First-principles data

At the r2SCAN+rVV10 level, boron suboxide (011̄2) [R3̄m] on a CZTS(100) [I4̄] substrate shows a work of interfacial separation of 1.83 J/m², a smallest cross-interface atomic separation of 1.83 angstrom and a dipole-induced potential shift at the interface of 0.243 eV.

According to HSE, a neutral O vacancy (V(O)) (site 2 of 2) in BaTa₅O₈ (P4/m, #83) (28-atom host supercell) has a density of electronic states g(E) within roughly 0.4 eV on either side of the Fermi level of 0.129 states/eV per atom.

According to r2SCAN+U, Li₂SrMnCl₆ (R3, #146) has a zz component of the Sr electric-field-gradient tensor in its principal axis system of 2.02 ×10²¹ V/m², a Sr-site field-gradient asymmetry parameter of 0.00, a Sr NQCC (absolute value) of 14.9 MHz, a highest ν_NQR(Sr) of 2.48 MHz, a zz component of the Mn electric-field-gradient tensor in its principal axis system of 0.21 ×10²¹ V/m² and a Mn-site field-gradient asymmetry parameter of 0.00.

According to r2SCAN+U+rVV10, Cr₃SBr₇ (P3m1, #156) has a calculated smallest direct band-gap energy E_g,dir of 1.78 eV.